Simulation summary

Crystal; Symmetry; Theory; Result
zinc-blende magnesium telluride; -; r²SCAN+rVV10; unit cell volume (Z = 4) 267.0 Å³
TaCs3Se4; I-42m, #121; HSE06; "unit cell volume 821.8 Å³; number of formula units Z 2"
HfLi3NaS4; P-43m, #215; r²SCAN+D3(BJ); "unit cell volume 212.7 Å³; number of atoms in the cell 9"
Bi2GeTe4; P-3m1; r²SCAN+rVV10; unit cell volume (Z = 1) 241.8 Å³
W2Te3Se; Pmn21, #31; r²SCAN+rVV10; "unit cell volume 303.0 Å³; number of atoms in the cell 12; volume per atom 25.25 Å³"
GaAl3Ru2; C2, #5; r2SCAN; "unit cell volume 165.1 Å³; number of atoms in the cell 12"
ScLa3O; Pm-3m, #221; WC; unit cell volume (5 atoms) 127.8 Å³
NiVCaAs2; I-4m2, #119; PBEsol; "unit cell volume 175.5 Å³; number of atoms in the cell 10; volume per atom 17.55 Å³"